Simulation summary

RbEr2Cu3S5 (Cmcm) was studied in r²SCAN, where its single-crystal elastic constant C44 equals 29.4 GPa, its single-crystal elastic constant C55 equals 32.4 GPa and its single-crystal elastic constant C66 equals 38.1 GPa.
Within r²SCAN, Nb<sub>2</sub>PdS<sub>5</sub> (C2/m, no. 12) is found to have a single-crystal elastic constant C46 of -1.0 GPa.
Within r2SCAN+U, Ba3Sr5MnTi7O24 (Cm) is found to have a single-crystal elastic constant C44 of 114 GPa, a single-crystal elastic constant C55 of 120 GPa, a single-crystal elastic constant C66 of 69.5 GPa, a single-crystal elastic constant C15 of -7.6 GPa, a single-crystal elastic constant C25 of -1.7 GPa and a single-crystal elastic constant C35 of -11.8 GPa.
CoSbS (Pbca) was studied in r²SCAN, where its single-crystal elastic constant C44 equals 73.5 GPa, its single-crystal elastic constant C55 equals 80.6 GPa and its single-crystal elastic constant C66 equals 84.0 GPa.
Within r2SCAN+rVV10, C<sub>34</sub>H<sub>42</sub>Cl<sub>2</sub>N<sub>2</sub> (P-1, no. 2) is found to have a single-crystal elastic constant C24 of -2.4 GPa, a single-crystal elastic constant C25 of 1.4 GPa, a single-crystal elastic constant C26 of -1.9 GPa, a single-crystal elastic constant C34 of -1.7 GPa, a single-crystal elastic constant C35 of -4.6 GPa and a single-crystal elastic constant C36 of -2.2 GPa.
Sc<sub>2</sub>NiSi<sub>2</sub> (C2/m, no. 12) was studied in r²SCAN, where its single-crystal elastic constant C11 equals 213 GPa, its single-crystal elastic constant C12 equals 83.2 GPa, its single-crystal elastic constant C13 equals 76.1 GPa, its single-crystal elastic constant C22 equals 229 GPa, its single-crystal elastic constant C23 equals 70.7 GPa and its single-crystal elastic constant C33 equals 221 GPa.
U<sub>2</sub>(C<sub>2</sub>O<sub>4</sub>)F<sub>6</sub>·2H<sub>2</sub>O (C2/c, no. 15) was studied in r2SCAN+U, where its single-crystal elastic constant C44 equals 49.0 GPa, its single-crystal elastic constant C55 equals 34.4 GPa, its single-crystal elastic constant C66 equals 23.7 GPa, its single-crystal elastic constant C15 equals 42.4 GPa, its single-crystal elastic constant C25 equals 15.5 GPa and its single-crystal elastic constant C35 equals 5.3 GPa.
Within r²SCAN, LaMg<sub>11</sub>Ni (C2/m, no. 12) is found to have a single-crystal elastic constant C46 of 0.8 GPa.
Within r2SCAN+U, Ba2AgCo3F12 (C2/m) is found to have a single-crystal elastic constant C46 of 4.8 GPa.
Within r²SCAN, LaHfTa<sub>3</sub>O<sub>11</sub> (C2, no. 5) is found to have a single-crystal elastic constant C11 of 217 GPa, a single-crystal elastic constant C12 of 158 GPa, a single-crystal elastic constant C13 of 117 GPa, a single-crystal elastic constant C22 of 240 GPa, a single-crystal elastic constant C23 of 116 GPa and a single-crystal elastic constant C33 of 382 GPa.
hexagonal close-packed La was studied in r²SCAN, where its single-crystal elastic constant C11 equals 43.9 GPa, its single-crystal elastic constant C12 equals 13.3 GPa, its single-crystal elastic constant C13 equals 8.0 GPa, its single-crystal elastic constant C33 equals 48.9 GPa and its single-crystal elastic constant C44 equals 9.1 GPa.
Within r²SCAN, Ca<sub>2</sub>Au<sub>2</sub>Ga<sub>3</sub> (C2/m, no. 12) is found to have a single-crystal elastic constant C44 of 40.3 GPa, a single-crystal elastic constant C55 of 22.5 GPa, a single-crystal elastic constant C66 of 31.8 GPa, a single-crystal elastic constant C15 of 0.8 GPa, a single-crystal elastic constant C25 of -6.7 GPa and a single-crystal elastic constant C35 of 0.3 GPa.
HfCrSb<sub>4</sub> (Cm, no. 8) was studied in r²SCAN, where its single-crystal elastic constant C46 equals 5.5 GPa.
Within r²SCAN, YbCu2 (Imma) is found to have a single-crystal elastic constant C11 of 132 GPa, a single-crystal elastic constant C12 of 48.9 GPa, a single-crystal elastic constant C13 of 74.0 GPa, a single-crystal elastic constant C22 of 111 GPa, a single-crystal elastic constant C23 of 49.4 GPa and a single-crystal elastic constant C33 of 124 GPa.
Within r2SCAN+rVV10, IrF<sub>5</sub> (C2/c, no. 15) is found to have a single-crystal elastic constant C46 of 1.0 GPa.
Within r²SCAN, MgIn<sub>2</sub> (Immm, no. 71) is found to have a single-crystal elastic constant C44 of 10.3 GPa, a single-crystal elastic constant C55 of 8.2 GPa and a single-crystal elastic constant C66 of 14.1 GPa.
Within r²SCAN, TmNiGa<sub>4</sub> (Cmcm, no. 63) is found to have a single-crystal elastic constant C11 of 175 GPa, a single-crystal elastic constant C12 of 51.5 GPa, a single-crystal elastic constant C13 of 87.4 GPa, a single-crystal elastic constant C22 of 198 GPa, a single-crystal elastic constant C23 of 62.0 GPa and a single-crystal elastic constant C33 of 148 GPa.
Ir<sub>2</sub>Zn<sub>3</sub>Sn<sub>2</sub> (P6<sub>3</sub>/mmc, no. 194) was studied in r²SCAN, where its single-crystal elastic constant C11 equals 194 GPa, its single-crystal elastic constant C12 equals 120 GPa, its single-crystal elastic constant C13 equals 104 GPa, its single-crystal elastic constant C33 equals 219 GPa and its single-crystal elastic constant C44 equals 45.4 GPa.
Pd<sub>3</sub>PtIn<sub>4</sub> (R3, no. 146) was studied in r²SCAN, where its single-crystal elastic constant C11 equals 179 GPa, its single-crystal elastic constant C12 equals 106 GPa, its single-crystal elastic constant C13 equals 108 GPa, its single-crystal elastic constant C33 equals 185 GPa, its single-crystal elastic constant C44 equals 40.2 GPa and its single-crystal elastic constant C14 equals 5.6 GPa.
Within r2SCAN+U, Ba<sub>2</sub>W<sub>3</sub>O<sub>10</sub> (C2/m, no. 12) is found to have a single-crystal elastic constant C44 of 63.2 GPa, a single-crystal elastic constant C55 of 56.2 GPa, a single-crystal elastic constant C66 of 78.3 GPa, a single-crystal elastic constant C15 of 8.7 GPa, a single-crystal elastic constant C25 of 1.4 GPa and a single-crystal elastic constant C35 of 14.4 GPa.
Y<sub>2</sub>PtSi<sub>3</sub> (P6/mmm, no. 191) was studied in r²SCAN, where its single-crystal elastic constant C11 equals 274 GPa, its single-crystal elastic constant C12 equals 99.1 GPa, its single-crystal elastic constant C13 equals 49.9 GPa, its single-crystal elastic constant C33 equals 161 GPa and its single-crystal elastic constant C44 equals 60.9 GPa.
Within r²SCAN, MnP<sub>2</sub> (Pnnm, no. 58) is found to have a single-crystal elastic constant C11 of 345 GPa, a single-crystal elastic constant C12 of 53.2 GPa, a single-crystal elastic constant C13 of 68.4 GPa, a single-crystal elastic constant C22 of 379 GPa, a single-crystal elastic constant C23 of 4.4 GPa and a single-crystal elastic constant C33 of 153 GPa.
Bi<sub>6</sub>MgO<sub>8</sub>(SO<sub>4</sub>)<sub>2</sub> (C2, no. 5) was studied in r²SCAN, where its single-crystal elastic constant C44 equals 27.5 GPa, its single-crystal elastic constant C55 equals 32.8 GPa, its single-crystal elastic constant C66 equals 22.7 GPa, its single-crystal elastic constant C15 equals 4.3 GPa, its single-crystal elastic constant C25 equals -1.8 GPa and its single-crystal elastic constant C35 equals 1.3 GPa.
Within r2SCAN+rVV10, Ca<sub>2</sub>SnSe<sub>3</sub> (Immm, no. 71) is found to have a single-crystal elastic constant C11 of 93.3 GPa, a single-crystal elastic constant C12 of 17.2 GPa, a single-crystal elastic constant C13 of 48.2 GPa, a single-crystal elastic constant C22 of 129 GPa, a single-crystal elastic constant C23 of 17.8 GPa and a single-crystal elastic constant C33 of 97.8 GPa.
Within r2SCAN+rVV10, ThP<sub>2</sub>S<sub>6</sub> (P4<sub>2</sub>/m, no. 84) is found to have a single-crystal elastic constant C16 of -1.4 GPa.
Within r2SCAN+rVV10, C4H5N9Zn (P21/c) is found to have a single-crystal elastic constant C46 of -0.9 GPa.
FeP<sub>3</sub>O<sub>9</sub> (Cc, no. 9) was studied in r2SCAN+U, where its single-crystal elastic constant C44 equals 46.8 GPa, its single-crystal elastic constant C55 equals 51.8 GPa, its single-crystal elastic constant C66 equals 63.1 GPa, its single-crystal elastic constant C15 equals -16.7 GPa, its single-crystal elastic constant C25 equals -1.7 GPa and its single-crystal elastic constant C35 equals 1.2 GPa.
Within r2SCAN+U, Ni4CoO8 (C2/m) is found to have a single-crystal elastic constant C46 of -5.1 GPa.
Y<sub>3</sub>NiTe (C2/m, no. 12) was studied in r2SCAN+rVV10, where its single-crystal elastic constant C44 equals 31.8 GPa, its single-crystal elastic constant C55 equals 38.9 GPa, its single-crystal elastic constant C66 equals 33.4 GPa, its single-crystal elastic constant C15 equals -0.5 GPa, its single-crystal elastic constant C25 equals 2.7 GPa and its single-crystal elastic constant C35 equals 10.1 GPa.
CuMnP<sub>2</sub>S<sub>6</sub> (C2, no. 5) was studied in r2SCAN+rVV10, where its single-crystal elastic constant C46 equals -2.8 GPa.
Within r²SCAN, BaMg<sub>3</sub>Ga<sub>2</sub> (C2/m, no. 12) is found to have a single-crystal elastic constant C11 of 56.5 GPa, a single-crystal elastic constant C12 of 28.1 GPa, a single-crystal elastic constant C13 of 30.9 GPa, a single-crystal elastic constant C22 of 73.1 GPa, a single-crystal elastic constant C23 of 22.1 GPa and a single-crystal elastic constant C33 of 62.2 GPa.
Within r²SCAN, Ti<sub>4</sub>SnSiN<sub>2</sub> (P-6m2, no. 187) is found to have a single-crystal elastic constant C11 of 260 GPa, a single-crystal elastic constant C12 of 105 GPa, a single-crystal elastic constant C13 of 128 GPa, a single-crystal elastic constant C33 of 308 GPa and a single-crystal elastic constant C44 of 123 GPa.